DFT results

Eu₂AsI (R-3m) / r²SCAN+rVV10 / n(Eu 5d) per atom summed over filled states: 1.5 / n(Eu 4f) per atom summed over filled states: 6.9 / centre of gravity of the occupied Eu 4f states with respect to the Fermi energy: -0.25 eV / n(As 4s) per atom summed over filled states: 1.4 / centre of gravity of the occupied As 4s states with respect to the Fermi energy: -10.23 eV / n(As 4p) per atom summed over filled states: 3.9
SrAgAl₂Si (strontium silver aluminum silicide) (Imm2) / r²SCAN / n(Ag 4d) per atom summed over filled states: 9.8 / centre of gravity of the occupied Ag 4d states with respect to the Fermi energy: -5.64 eV / n(Al 3p) per atom summed over filled states: 2.5 / centre of gravity of the occupied Al 3p states with respect to the Fermi energy: -3.25 eV / n(Si 3p) per atom summed over filled states: 3.4 / centre of gravity of the occupied Si 3p states with respect to the Fermi energy: -3.07 eV
CuMoO₃F₂ (P2₁/m) / r²SCAN+U / n(F 2p) per atom summed over filled states: 5.7 / fluorine 2p band centre (filled states only, valence band top at zero): -2.77 eV
MnGaTaO₆ (manganese gallium tantalum oxide) (P4₂nm) / r²SCAN+U / n(Ta 5d) per atom summed over filled states: 2.2 / tantalum 5d band centre (filled states only, valence band top at zero): -4.21 eV / n(O 2p) per atom summed over filled states: 4.9 / oxygen 2p band centre (filled states only, valence band top at zero): -2.96 eV